At the r2SCAN+rVV10 level, LiBaGaSb2 in I-4m2 shows an energy separation between the two highest valence bands of 0.26 eV.
At the r2SCAN+rVV10 level, Rb3GaBi2 in Ibam shows an energy separation between the two highest valence bands of 0.01 eV.
According to r2SCAN+rVV10, AgAlSnTe4 in I-4 has an energy separation between the two highest valence bands of 0.00 eV.
According to DFT-r2SCAN, Na2LiSc3Se6 in C2/m has an energy separation between the two highest valence bands of 0.00 eV.
At the r2SCAN+rVV10 level, KAg2LaCl6 in R3 shows an energy separation between the two highest valence bands of 0.00 eV.
According to DFT-r2SCAN, NaCa2AsO in P4/mmm has an energy separation between the two highest valence bands of 0.10 eV.
At the DFT-r2SCAN level, Ca4PbS5 in C2/m shows an energy separation between the two highest valence bands of 0.49 eV.
At the DFT-r2SCAN level, GaSb4F13 in I-4 shows an energy separation between the two highest valence bands of 0.14 eV.
According to DFT-r2SCAN, K2RuONCl5 (potassium pentachloronitrosylruthenate(II)) in Pnma has an energy separation between the two highest valence bands of 0.00 eV.
According to r2SCAN+rVV10, C7H8O2S in P-1 has an energy separation between the two highest valence bands of 0.28 eV.
At the DFT-r2SCAN level, K2OsO2(OH)4 in I4/mmm shows an energy separation between the two highest valence bands of 1.85 eV.
At the r2SCAN+rVV10 level, NaCd2GaTe4 in I-42m shows an energy separation between the two highest valence bands of 0.15 eV.
At the DFT-r2SCAN level, SrAs2O6 in P-31m shows an energy separation between the two highest valence bands of 0.01 eV.
According to r2SCAN+rVV10, AgBr4Cl in P-1 has an energy separation between the two highest valence bands of 0.01 eV.
According to r2SCAN+rVV10, K2CaZr(C2O4)4·8H2O in I-4 has an energy separation between the two highest valence bands of 0.00 eV.
At the r2SCAN+rVV10 level, FrAuH2 in R-3m shows an energy separation between the two highest valence bands of 1.20 eV.
According to DFT-r2SCAN, Ga3PSe3 in Pmn2_1 has an energy separation between the two highest valence bands of 0.06 eV.
According to r2SCAN+rVV10, Cs2Pd3Po4 in Fmmm has an energy separation between the two highest valence bands of 0.56 eV.
According to DFT-r2SCAN, Na4P4O8N4H4·2H2O in C2/c has an energy separation between the two highest valence bands of 0.00 eV.
At the r2SCAN+rVV10 level, K3ErSc2Te6 in C2/m shows an energy separation between the two highest valence bands of 0.00 eV.
According to DFT-r2SCAN, RbScF4 in Cmcm has an energy separation between the two highest valence bands of 0.00 eV.
At the DFT-r2SCAN level, Cs3CaSn2F9 in P-3m1 shows an energy separation between the two highest valence bands of 2.14 eV.
At the r2SCAN+rVV10 level, InSnCl3 in R-3 shows an energy separation between the two highest valence bands of 0.62 eV.
At the r2SCAN+rVV10 level, C3H4N2O2 in C2/c shows an energy separation between the two highest valence bands of 0.00 eV.